Computed values

Li1 N1 O3 [R3̄c] by PBE -> volume of the unit cell (hexagonal axes, Z = 6) 301.2 Å³
ZrWRu2P2 [P21/m] by r2SCAN -> cell volume V 171.5 Å³, number of formula units Z 2, volume per atom 14.29 Å³
beta-silver aluminum oxide by AM05 -> volume of the unit cell (Z = 4) 203.1 Å³
Sn$_{3}$SiGe$_{3}$C [R3m, no. 160] by PET-OMat-S (machine-learned potential) -> unit cell volume (hexagonal axes, Z = 3) 573.7 Å³
GeSi2 [P-3m1] by Tersoff (force field) -> cell volume V (6 atoms) 125.1 Å³, volume per atom 20.85 Å³
LaSO [Cmce, no. 64] by PBEsol -> unit cell volume 452.3 Å³, number of atoms in the cell 24, volume per atom 18.85 Å³
francium cadmium iodide (FrCdI$_{3}$) [C2/m, no. 12] by r2SCAN -> cell volume V 995.2 Å³, number of atoms in the cell 20, volume per atom 49.76 Å³
Sr4Bi2O [I4/mmm] by r2SCAN -> volume of the unit cell 442.8 Å³, number of atoms in the cell 14
Fr$_{3}$Sb$_{2}$Cl$_{9}$ [Pnma, no. 62] by r2SCAN+rVV10 -> volume of the unit cell (Z = 4) 1824 Å³
Pb$_{2}$ZnO$_{2}$I$_{2}$ [C2/m, no. 12] by r2SCAN+rVV10 -> cell volume 334.0 Å³, number of atoms in the cell 14
scandium aluminate (ScAlO$_{3}$) [R3, no. 146] by PET-MAD-S 1.6+D3(BJ) (machine-learned potential) -> cell volume V (hexagonal axes) 596.6 Å³, number of formula units Z 12
Ti-Nb-Zn compound TiNbZn$_{6}$ [P4/mmm, no. 123] by PET-OMat-S (machine-learned potential) -> volume of the unit cell 121.5 Å³, number of formula units Z 1
Fe-Pt compound Fe$_{5}$Pt$_{3}$ [I-4m2, no. 119] by MACE-MPA-0 (machine-learned potential) -> cell volume (16 atoms) 218.0 Å³
germanium (Ge) [C2/m, no. 12] by r2SCAN -> volume of the conventional unit cell (2 atoms) 38.44 Å³
platinum(IV) oxide (PtO$_{2}$) [Pa-3, no. 205] by HSE06+D3 -> unit cell volume 114.6 Å³, number of atoms in the cell 12
HfNiSi2 [Pmn21] by PBEsol -> unit-cell volume (Z = 2) 110.3 Å³, volume per atom 13.79 Å³
titanium iridium palladium silicide (TiIrPd$_{2}$Si$_{4}$) [Pm, no. 6] by PBEsol -> volume of the conventional unit cell 112.8 Å³, number of formula units Z 1
Ga$_{4}$PSb$_{3}$ [Cmmm, no. 65] by r2SCAN -> conventional cell volume 351.0 Å³, number of formula units Z 2, volume per atom 21.94 Å³
Ga2Te3 [Cc] by r2SCAN+rVV10 -> conventional cell volume (20 atoms) 623.4 Å³, volume per atom 31.17 Å³
W-Pt compound WPt [Pmma, no. 51] by EAM (force field) -> unit cell volume 67.01 Å³, number of atoms in the cell 4
ZnS [C2/m] by r2SCAN -> unit cell volume 800.0 Å³, number of atoms in the cell 40
gallium aluminum antimonide (GaAlSb$_{2}$) [P3m1, no. 156] by PBEsol -> cell volume V 115.8 Å³, number of formula units Z 1
beta-zirconium monosilicide [Cmcm, no. 63] by r2SCAN -> volume of the unit cell 141.0 Å³, number of formula units Z 4
tetraindium triselenide (In$_{4}$Se$_{3}$) [Pnnm, no. 58] by SCAN -> conventional cell volume (Z = 4) 796.9 Å³
Ti-Fe compound Ti$_{3}$Fe [Immm, no. 71] by vdW-DF2 -> unit cell volume (8 atoms) 124.8 Å³
BaAgSeF [P4/nmm, no. 129] by SevenNet-0 (machine-learned potential) -> unit cell volume 185.7 Å³, number of formula units Z 2
Ta-W compound TaW$_{3}$ [P4/mmm, no. 123] by PBEsol -> volume of the unit cell 64.38 Å³, number of formula units Z 1, volume per atom 16.09 Å³
lanthanum scandium oxide (La$_{3}$ScO$_{6}$) [Cm, no. 8] by BLYP+D3(BJ)-ATM -> cell volume 319.8 Å³, number of atoms in the cell 20
praseodymium rhodium aluminum silicide (PrRhAl$_{4}$Si$_{2}$) [P4/mmm, no. 123] by r2SCAN+rVV10 -> unit cell volume 142.8 Å³, number of formula units Z 1
Y-Au-Al compound YAu$_{2}$Al$_{3}$ [P6/mmm, no. 191] by r2SCAN+SOC -> cell volume 110.8 Å³, number of atoms in the cell 6
rubidium sodium silver selenide (RbNaAg$_{2}$Se$_{2}$) [P-3m1, no. 164] by PBEsol+D3(BJ) -> unit cell volume 138.0 Å³, number of formula units Z 1, volume per atom 23.01 Å³
Nd$_{2}$S$_{2}$Te [P-3m1, no. 164] by r2SCAN (remark: doubtful: the cell isn't fully relaxed) -> conventional cell volume 143.0 Å³, number of atoms in the cell 5, volume per atom 28.60 Å³